tetragonal CsNa$_{2}$MnS$_{4}$ [I$\bar{4}$2m, No. 121] by PBE → computed minimum direct band gap 0.95 eV